| compound | space group | case | theory | remark | result |
|---|---|---|---|---|---|
| K₃Na₂SnP₃ | Cmce | Al(Sn) defect | HSE06 | - | trap level E_t − E_v (+/0) 0.55 eV; trap depth E_c − E_t (+/0) 1.27 eV; trap level E_t − E_v (0/-) 0.59 eV; trap depth E_c − E_t (0/-) 1.24 eV |
| a-Lu₂O₃/SiGe stack | - | - | r2SCAN | a learned potential made the glass; this method failed its lab check | dielectric film density 9.266 g/cm^3; high-frequency dielectric constant of the insulator 3.665 |